Ba2AgZnSn2 (P-6m2) by r2SCAN -> spectral position of the reflectivity minimum 450 nm, reflectivity at the dip wavelength 27 %
Ba7Au5 (C2/m) by r2SCAN -> computed band gap 0.00 eV
C12H26N8O10Pt (P-1) by r2SCAN+rVV10 -> distance to the convex hull 275 meV/atom, cohesive energy per atom 4.36 eV per atom, ρ_calc 2.10 g/cc, formation energy E_f calculated with spin–orbit coupling (SOC) -0.387 eV per atom
NiPd3As8 (R-3) by r2SCAN -> Im ε_inter at ħω = 0.5 eV 17, Im ε_inter at ħω = 0.75 eV 33, Im ε_inter at ħω = 1 eV 28, Im ε_inter at ħω = 1.25 eV 32, Im ε_inter at ħω = 1.5 eV 32, Im ε_inter at ħω = 2 eV 33
Sr2Mg2Al15 (R-3m) by r2SCAN -> bulk modulus B 65 GPa
KOsBr6 (R-3m) by r2SCAN+rVV10 -> ⟨q_Bader⟩(K) 0.88 e, ⟨q_Bader⟩(Os) 1.28 e, ⟨q_Bader⟩(Br) -0.36 e
V4Mn5Ru (P4/mmm) by r2SCAN -> V 3d partial density of states at the Fermi level per eV per V atom 0.73, Mn 3d partial density of states at the Fermi level per eV per Mn atom 0.32, Ru 4d partial density of states at the Fermi level per eV per Ru atom 0.95
ScHg2Sn (I4/mmm) by r2SCAN+rVV10 -> volume per atom 23.5 Å3/atom
KPdPuS3 (Cmcm) by r2SCAN -> magnitude of ms(Pd) with SOC 0.52 Bohr magnetons, magnitude of ms(Pu) with SOC 3.90 Bohr magnetons, magnitude of ms(S) with SOC 0.19 Bohr magnetons
La2GaN3 (C2/c), point defect Si_Ga by HSE06 -> charge-state transition level (+/0) referenced to the VBM 2.61 eV, charge-state transition level (+/0) under the CBM 0.01 eV
hexagonal Ga2S3, point defect Ga_S, 6a site at x = 0.0, y = 0.35, z = 0.87, growth conditions giving the lowest defect formation energy by r2SCAN with HSE06 band edges (remark: further charges may be stable) -> E_form at the VBM (q = +3) -0.90 eV, E_form at the VBM (q = +2) 0.03 eV, E_form at the VBM (q = +1) 1.12 eV, E_form at the VBM (q = 0) 2.76 eV, E_form at the VBM (q = -1) 4.06 eV, E_form at the VBM (q = -2) 7.04 eV
K2PbCd2Te4 (C2/m) by r2SCAN+rVV10 shifted to the HSE06 gap -> computed absorption threshold measured from the band-gap energy 0.62 eV, direct absorption edge (α = 10 μm⁻¹) 2.80 eV, 589 nm absorption coefficient due to k-conserving transitions 0.10 per μm, limiting efficiency of a 0.5-micrometre-thick solar cell based on the direct absorption spectrum 11.7 %
(110) Cr3Ru surface (P4/mmm), t_film = 6.0 Å by SevenNet-l3i5 (machine-learned potential) -> γ_surf 2.94 J/m^2
Ca3PSb (Pmmn) by PET-OMAD-S (machine-learned potential) -> heat of formation -1.11 eV per atom
Ba5Cd2Sb4O2 (C2/m), electrons by HSE06 + spin-orbit coupling -> Seebeck coefficient (1e+18 cm⁻³ doping, 600 K) -254 uV/K, Seebeck coefficient (1e+19 cm⁻³ doping, 600 K) -323 uV/K, Seebeck coefficient (1e+20 cm⁻³ doping, 600 K) -143 uV/K
Ti2Ta4W3 (P-3m1) by r2SCAN -> principal EFG component Vzz at the Ti site -0.60 ×10²¹ V/m², EFG asymmetry (Ti) 0.00, modulus of the titanium nuclear quadrupole coupling e²Qq/h 3.61 MHz, highest zero-field quadrupole resonance frequency of the Ti nuclei 0.774 MHz
hexagonal La2O3 (P-3m1) by PBEsol (remark: doubtful) -> electron effective mass m* 1.35 m_0
ordered GeSe0.875S0.125 (P-1), point defect N_S by r2SCAN+rVV10 with HSE06 band edges (remark: further charges may be stable) -> charge-state transition level (0/-) referenced to the VBM 0.18 eV, charge-state transition level (0/-) under the CBM 1.23 eV
BaCu2Se2 (I4/mmm) by HSE06 + spin-orbit coupling -> 600 K conductivity-to-relaxation-time ratio (undoped) 6.8e-05 ×10¹⁸ per Ω m s, 900 K conductivity-to-relaxation-time ratio (undoped) 0.0058 ×10¹⁸ per Ω m s
YAgInSn (Pmmm) by r2SCAN -> modulus of the indium nuclear quadrupole coupling e²Qq/h 199 MHz, highest zero-field quadrupole resonance frequency of the In nuclei 32.1 MHz, principal EFG component Vzz at the Sn site 23.3 ×10²¹ V/m², EFG asymmetry (Sn) 0.30
PuSeF (P2_1/m) by HSE06 -> computed band gap 1.86 eV
Hf4Ta2AlC5 (P-3m1) by r2SCAN -> ρ_calc 12.08 g/cc, energy relative to competing phases 46 meV/atom, cohesive energy per atom 7.80 eV per atom, density of states at the Fermi level 0.24 per eV per atom
YPb2 (Cmcm), +1.5% isotropic strain within the (100) plane by LDA (remark: doubtful) -> mean density of states in a window of roughly ±0.2 eV centred on EF 0.483 states/eV per atom
Fe3N (C222_1) by r2SCAN -> free-carrier plasma frequency 2.40 eV, rms electron group velocity at EF 2.27 ×10⁵ m/s, ρ0 × λ 20.8 ×10⁻¹⁶ Ω m², minimum plasma frequency 2.22 eV, ωp,max 2.61 eV, electrical resistivity times electron mean free path (ρ·λ) for transport along the best axis 17.7 ×10⁻¹⁶ Ω m²
LaZnGeF (P4/nmm) by r2SCAN -> principal EFG component Vzz at the La site 5.20 ×10²¹ V/m², EFG asymmetry (La) 0.00, modulus of the lanthanum nuclear quadrupole coupling e²Qq/h 25.9 MHz, highest zero-field quadrupole resonance frequency of the La nuclei 5.55 MHz, principal EFG component Vzz at the Zn site -2.10 ×10²¹ V/m², EFG asymmetry (Zn) 0.00
Y3IrAl3Si2 (P-62m) by r2SCAN -> heat of formation -0.93 eV per atom
GeW2O8 (P2/c), (111) surface by r2SCAN -> γ_surf 0.46 J/m^2
La4SbP2O (Cmcm) by r2SCAN+rVV10 -> heat of formation -2.08 eV per atom
NbV5C3 (C2/m) by r2SCAN+DMFT at 600 K with a fixed double counting, paramagnetic -> energy gap from paramagnetic DMFT 0.0 eV, DMFT mass enhancement 1.23, DMFT electronic specific heat coefficient per formula unit 16.0 mJ/(mol K²), largest instantaneous local magnetic moment along one axis from DMFT 1.81 Bohr magnetons, maximum persistent local moment μ_loc (one Cartesian component, paramagnetic DMFT) 0.18 Bohr magnetons
Pd6CuAg2 (C2/m) by r2SCAN -> Pd 4d orbital occupancy per atom 9.4, Pd 4d-band center vs. EF (occupied states) -2.31 eV, Cu 3d orbital occupancy per atom 9.8, Cu 3d-band center vs. EF (occupied states) -1.83 eV, Ag 4d orbital occupancy per atom 9.8, Ag 4d-band center vs. EF (occupied states) -4.24 eV
4H-SiC (P63mc), C on Si's site next to Cl on C's site by HSE06 (remark: C_Si–Cl_C can rearrange into a lower defect) -> pairing energy for (C_Si–Cl_C)³⁺ formed from C_Si⁰ + Cl_C³⁺ (positive = bound) 1.54 eV, pairing energy for (C_Si–Cl_C)²⁺ formed from C_Si⁰ + Cl_C²⁺ (positive = bound) 2.45 eV, pairing energy for (C_Si–Cl_C)⁺ formed from C_Si⁰ + Cl_C⁺ (positive = bound) 2.64 eV, pairing energy for (C_Si–Cl_C)⁰ formed from C_Si⁰ + Cl_C⁰ (positive = bound) 2.53 eV
La2Sc2Ga2O (I4/mmm) by r2SCAN -> reflectance (λ = 450 nm) 43 %, reflectance (λ = 550 nm) 46 %, reflectance (λ = 633 nm) 48 %, reflectance (λ = 650 nm) 48 %